compound & symmetry & system & theory & remark & result \\
\hline
S$_{2}$Se$_{2}$Te$_{2}$Zr$_{3}$ & P1 & P1-type order, 53% pairs of dissimilar atoms & GAM & doubtful: it includes the strain energy of another functional's geometry & ΔE$_{f}$ -0.80 eV per atom \\
AgKO$_{4}$S & P31c & - & DFT-r2SCAN & - & hole effective mass m$_{h}$* in the (001) plane 2.0 mₑ \\
Pm-3m BaNbO3(110) on F-43m CdS(110) & - & - & r²SCAN+rVV10 with HSE06 band edges & this method failed a lab check: a barrier's change between two metals on one substrate & Φ$_{Bn}$ -0.487 eV; Φ$_{Bp}$ 2.60 eV \\
LaCu2Al5 & Immm & - & DFT-r2SCAN & - & minimum Cu–Al interatomic distance 2.37 angstrom; minimum La–Cu interatomic distance 3.20 angstrom \\